* Mn3Cu3ZnAl5 [P4mm, tetragonal]: PET-OMat-S (machine-learned potential) cell volume (12 atoms) 158.2 Å³, volume per atom 13.18 Å³
* Te2Se [C2, monoclinic]: r2SCAN+rVV10 cell volume 188.2 Å³, number of formula units Z 2
* TlAlTi2O6 [Cm, monoclinic]: r2SCAN+rVV10 cell volume (Z = 4) 527.6 Å³
* AlB2-type TaB2 [P6/mmm]: MS-PBEl cell volume (Z = 1) 27.39 Å³
* HfZr3O8 [I-42m, tetragonal]: r2SCAN meta-GGA cell volume 270.0 Å³, number of formula units Z 2
* TaPtSe3Te [Cm, monoclinic]: SCAN+rVV10 cell volume (Z = 2) 282.8 Å³
* alpha-cristobalite SiO2 [P41212]: MACE-MPA-0 (machine-learned potential) cell volume 186.1 Å³, number of atoms in the cell 12
* MgRuIn4 [I4/mcm, tetragonal]: r2SCAN meta-GGA cell volume (Z = 4) 520.3 Å³, volume per atom 21.68 Å³
* CdZnSi2As4 [I-4, tetragonal]: r2SCAN meta-GGA cell volume (16 atoms) 363.1 Å³
* L12 CrPt3 [Pm-3m, cubic]: DFT-LDA cell volume (Z = 1) 56.30 Å³
* MgCr2Pd9 [I4/mmm, tetragonal]: PET-OMat-S (machine-learned potential) (remark: not the ground state) cell volume 723.5 Å³, number of atoms in the cell 48, volume per atom 15.07 Å³
* CaPt3O6 [Cmmm, orthorhombic]: GGA-PBEsol cell volume (Z = 2) 235.1 Å³
* KCaClBr2 [Cmcm, orthorhombic]: PET-MAD-S 1.6 (machine-learned potential) cell volume (20 atoms) 615.6 Å³, volume per atom 30.78 Å³
* BaSrAl4Ge4 [Cmmm, orthorhombic]: PET-OMat-S (machine-learned potential) (remark: doubtful: it relaxed to a cell whose proportions differ from the given one's by over 8%) cell volume 466.6 Å³, number of formula units Z 2
* Zn3SnS4 [Pm-3m, cubic]: r2SCAN meta-GGA cell volume 145.2 Å³, number of atoms in the cell 8
* CuAl3P2Te2 [P-4m2, tetragonal]: SCAN+rVV10 cell volume (8 atoms) 186.6 Å³
* InSc3O6 [Cm, monoclinic]: GGA-PBEsol cell volume (Z = 2) 244.3 Å³, volume per atom 12.22 Å³
* Hf2ZrGe2 [P4/mbm, tetragonal]: r2SCAN meta-GGA cell volume 189.5 Å³, number of formula units Z 2
* Rb8As2Te9 [P-1, triclinic]: r2SCAN+rVV10 cell volume (Z = 1) 716.5 Å³
* Sr2Mn2AsP2H [Cmcm]: r2SCAN meta-GGA cell volume (32 atoms) 687.7 Å³
* K2CaHgSb2 [Ibam]: r2SCAN+rVV10 cell volume 828.0 Å³, number of atoms in the cell 24
* Ga3AlN3Sb [P3m1]: r2SCAN meta-GGA cell volume 122.5 Å³, number of formula units Z 1
* MgCd3Te4 [P3m1]: DFT-LDA cell volume (8 atoms) 263.5 Å³, volume per atom 32.94 Å³
* IrPtNi2Al4 [R-3m, rhombohedral]: HSE06 hybrid DFT cell volume (hexagonal axes) 311.3 Å³, number of formula units Z 3